First-principles data

| compound | space group | method | result |
|---|---|---|---|
| IrH2Cl6 | #15 | r²SCAN+rVV10 | E_above_hull 21 meV atom⁻¹; cohesive energy of the solid 2.86 eV atom⁻¹; mass per unit volume 3.51 g/cc; heat of formation with spin-orbit effects included -0.637 eV atom⁻¹; SOC-corrected cohesive energy 2.77 eV atom⁻¹ |
| NbRhBaO6 | #5 | r2SCAN | E_above_hull 109 meV atom⁻¹; cohesive energy of the solid 5.60 eV atom⁻¹; mass per unit volume 5.23 g/cc |